First-principles data

Q: What does PBEsol+DMFT give for Ta₂Cr₂AlC₃ in P6₃/mmc (+1% biaxial strain in (0001), no Poisson relaxation)?
A: The coefficient of the T-linear term in the electronic heat capacity is 20.720 mJ/(mol K²).

Task: estimate the r2SCAN+rVV10 result for La6PdSb2 in P-62m.
Answer: energy above the hull (EAH) 36 meV atom⁻¹, atomisation energy per atom 4.82 eV atom⁻¹, density of states at the Fermi level 0.76 per eV per atom, unenhanced Sommerfeld coefficient γ 16.11 mJ/(mol K²), density ρ 6.96 g/cc and formation enthalpy with spin-orbit coupling -0.882 eV atom⁻¹